compound, space group, method, result
PbB2SnO6, R-3, DFT (LDA), volume of the unit cell (hexagonal axes) 355.3 Å³; number of formula units Z 3
GaFeNaF₆, "P321, trigonal", PBE+U, volume of the unit cell 345.9 Å³; number of formula units Z 3
Ga₂AuBaGe, "I4mm, tetragonal", DFT (r2SCAN), volume of the unit cell 226.8 Å³; number of formula units Z 2
Cu₃Pt, "Pm-3m, cubic", DFT (r2SCAN), volume of the unit cell (Z = 1) 50.00 Å³; volume per atom 12.50 Å³
AgAuMgBa, "R3m, rhombohedral", HSEsol, volume of the unit cell (hexagonal axes) 326.3 Å³; number of atoms in the cell 12; volume per atom 27.19 Å³
In₂Zn₂O₅, "R3m, rhombohedral", DFT (r2SCAN), "volume of the unit cell (hexagonal axes, 27 atoms) 348.1 Å³"
Pt₃V, "P6₃/mmc, hexagonal", hybrid DFT (HSE06), volume of the unit cell (Z = 2) 117.5 Å³; volume per atom 14.69 Å³
In₂AsSb, "P1, triclinic", DFT (r2SCAN), volume of the unit cell 254.5 Å³; number of atoms in the cell 8; volume per atom 31.81 Å³
TiNbSn2As2, P4mm, DFT-PBEsol, volume of the unit cell (6 atoms) 116.3 Å³; volume per atom 19.38 Å³
Sc₄CSeS₂, "Fmmm, orthorhombic", r2SCAN+D3(BJ)-ATM, volume of the unit cell (Z = 4) 545.4 Å³; volume per atom 17.05 Å³
Pb₂STe, "P4/mmm, tetragonal", DFT (r2SCAN), volume of the unit cell 124.5 Å³; number of formula units Z 1; volume per atom 31.13 Å³
Ga₂ZnSiP₄, "I-42m, tetragonal", DFT-PBEsol, volume of the unit cell (Z = 2) 310.4 Å³
GaZn₂SrSi, "I4mm, tetragonal", r2SCAN+D4, volume of the unit cell (Z = 2) 192.0 Å³; volume per atom 19.20 Å³
ZnMgSiO₄, "C2/m, monoclinic", DFT-PBE, volume of the unit cell (28 atoms) 305.7 Å³; volume per atom 10.92 Å³
Ga₂YLaO₆, "P4/mmm, tetragonal", DFT (LDA), volume of the unit cell (10 atoms) 110.3 Å³
Li2MgC3, P-4n2, r2SCAN+rVV10, volume of the unit cell (Z = 2) 129.2 Å³
AgSbP2Se6, P-31c, DFT (r2SCAN), volume of the unit cell 538.2 Å³; number of atoms in the cell 20
K₃HI₂, "P4/mmm, tetragonal", PBE+D3(BJ), volume of the unit cell (Z = 1) 249.6 Å³
NpSi₃, "P4/mmm, tetragonal", DFT (LDA), volume of the unit cell 60.75 Å³; number of formula units Z 1; volume per atom 15.19 Å³
Ba₇SiO₁₃B₃Br, "P6₃mc, hexagonal", r2SCAN+rVV10, volume of the unit cell (Z = 2) 807.0 Å³
open-framework silicon (Si24), "Cmcm, orthorhombic", DFT-PBEsol, volume of the unit cell 517.6 Å³; number of atoms in the cell 24
ScAuGa, P-6m2, OFR2, volume of the unit cell 53.65 Å³; number of formula units Z 1; volume per atom 17.88 Å³
Pb2MgZn7Sn2O8, P1, r2SCAN+rVV10, volume of the unit cell 305.6 Å³; number of formula units Z 1; volume per atom 15.28 Å³
Ti₂GeN, "R-3m, rhombohedral", DFT-PBEsol, "volume of the unit cell (hexagonal axes, Z = 3) 152.2 Å³"
In3Ga2Al2P7, R3m, GFN1-xTB (tight binding), "volume of the unit cell (hexagonal axes, 42 atoms) 992.9 Å³; volume per atom 23.64 Å³"
Ni₉Fe, "P4/m, tetragonal", DFT (r2SCAN), volume of the unit cell 106.4 Å³; number of formula units Z 1
Mg6GeO8, Fm-3m, DFT (LDA), volume of the unit cell (Z = 4) 584.0 Å³
ZnFe₅O₈, "F-43m, cubic", PET-OMat-S (machine-learned potential), volume of the unit cell (56 atoms) 632.2 Å³
ZnFr₄Sb₂, "R-3m, rhombohedral", DFT-PBEsol, "volume of the unit cell (hexagonal axes, 21 atoms) 1100 Å³; volume per atom 52.38 Å³"
Ti₂AgInO₆, "I-42m, tetragonal", MACE-MPA-0 (machine-learned potential), volume of the unit cell 228.9 Å³; number of formula units Z 2
lanthanum dysprosium oxide, "Pnma, orthorhombic", DFT-PBEsol, volume of the unit cell (20 atoms) 299.6 Å³
SnZnAsP, "I2₁2₁2₁, orthorhombic", hybrid DFT (HSE06), volume of the unit cell (16 atoms) 385.6 Å³; volume per atom 24.10 Å³